When GeO2 (Pa-3) is calculated with r2SCAN meta-GGA, the cell volume V (Z = 4) is 103.4 Å³ and the volume per atom is 8.618 Å³.
When Ag$_{2}$YMg (P4/mmm) is calculated with SG4, the cell volume V is 82.22 Å³, the number of atoms in the cell is 4 and the volume per atom is 20.55 Å³.
We ran GGA-PBEsol on GaIn$_{3}$Sc$_{3}$N$_{7}$ (R3m) and found that its cell volume V (hexagonal axes) is 483.0 Å³ and its number of formula units Z is 3.
We ran r2SCAN meta-GGA on CuTi$_{3}$O (Cmcm) and found that its cell volume V is 259.4 Å³ and its number of formula units Z is 4.